Calculated properties

When L12 FeNi3 [Pm-3m] is calculated with MACE-MPA-0 (machine-learned potential), the unit cell volume is 44.64 Å³, the number of atoms in the cell is 4 and the volume per atom is 11.16 Å³. We ran r2SCAN+D3(BJ)-ATM on Al7P6As [Cm] and found that its unit cell volume (28 atoms) is 578.5 Å³. When orthorhombic ClLuSe [#59] is calculated with r2SCAN+D3(BJ), the volume of the unit cell (Z = 2) is 162.5 Å³. We ran optB86b-vdW on trigonal AlPSSi [#156] and found that its unit cell volume is 85.12 Å³ and its number of formula units Z is 1.